## Fe4CoAlSi4 in R3m
r²SCAN results
cell volume (hexagonal axes): 309.9 Å³
number of formula units Z: 3

## MnFeO2(OH)2 in P1
r²SCAN+U+rVV10 results
cell volume: 146.9 Å³
number of atoms in the cell: 16

## Ag3CuI4 in P-43m
PET-MAD-S 1.6 (machine-learned potential) results
cell volume (Z = 1): 265.2 Å³

## CsRbPdH4 in P-4n2
MACE-MPA-0 (machine-learned potential) results
cell volume: 324.8 Å³
number of atoms in the cell: 14

## KRuSe2 in R3m
r²SCAN results
cell volume (hexagonal axes, Z = 3): 275.0 Å³

## Cs6P2Se5S in Cm
r²SCAN results
cell volume: 1048 Å³
number of formula units Z: 2
volume per atom: 37.42 Å³

## VTaS4 in P2/c
r²SCAN results
cell volume: 219.2 Å³
number of formula units Z: 2

## MgBeS2 in I-42d
r²SCAN+rVV10 results
cell volume (16 atoms): 288.3 Å³

## MgSc2O4 in Fd-3m
rigid-ion Morse (force field) results
cell volume: 672.5 Å³
number of atoms in the cell: 56

## cotunnite-type PbBr2 in Pnma
optB86b-vdW results
cell volume (12 atoms): 364.4 Å³

## AlPO4 in P-42_1m
PBEsol results
cell volume (12 atoms): 97.82 Å³

## GaN in P6_3/mmc
revTPSS results
cell volume (4 atoms): 38.75 Å³

## Ta6Te3S in Amm2
r²SCAN+D3(BJ) results
cell volume: 427.2 Å³
number of formula units Z: 2

## SrLa7Mn8O24 in Pm-3m
r²SCAN+U results
cell volume (Z = 1): 473.2 Å³

## MgGe2Sn3O6 in P4mm
rev-vdW-DF2 results
cell volume (Z = 1): 201.0 Å³

## Ag2Sn2SiGeSe8 in C2
r²SCAN results
cell volume: 825.9 Å³
number of formula units Z: 2

## HfTaReOs in Pnma
PBE results
cell volume: 269.3 Å³
number of atoms in the cell: 16

## S in P42/mnm
LDA results
cell volume (4 atoms): 81.42 Å³

## Sr4As2O in I4/mmm
r²SCAN+rVV10 results
cell volume: 379.5 Å³
number of formula units Z: 2

## LaLuF6 in P2/m
PET-MAD-S 1.6 (machine-learned potential) results
cell volume (Z = 1): 125.7 Å³

## TiV2Ru in Immm
HSE12s results
cell volume: 109.1 Å³
number of formula units Z: 2

## CoNi3Ge4 in Pm
r²SCAN results
cell volume: 105.2 Å³
number of atoms in the cell: 8

## BaSrHgP2 in Cmc2_1
PBEsol+D3(BJ) results
cell volume: 520.6 Å³
number of formula units Z: 4

## PdPtGe in P6_3mc
LDA results
cell volume: 92.14 Å³
number of formula units Z: 2
volume per atom: 15.36 Å³

## Ti4W5 in I4/mmm
rev-vdW-DF2 results
cell volume: 289.2 Å³
number of atoms in the cell: 18
volume per atom: 16.06 Å³

## HoAgTe2 in P-42_1m
HSEsol results
cell volume: 225.8 Å³
number of atoms in the cell: 8
volume per atom: 28.23 Å³

## BaPtIn5 in P4/mmm
r²SCAN results
cell volume: 184.3 Å³
number of formula units Z: 1
volume per atom: 26.33 Å³

## Be5Pt in F-43m
MS2 results
cell volume (24 atoms): 212.0 Å³
volume per atom: 8.832 Å³

## Zn3As2 in P-3m1
LDA results
cell volume (5 atoms): 86.23 Å³

## CuAu-I ordered InGaAs2 in P-4m2
PBEsol results
cell volume: 101.5 Å³
number of formula units Z: 1

## LiCu3 in I4/mmm
r²SCAN results
cell volume (8 atoms): 92.80 Å³

## CsSn2Cl5 in I4/mcm
r²SCAN+rVV10 results
cell volume: 960.6 Å³
number of atoms in the cell: 32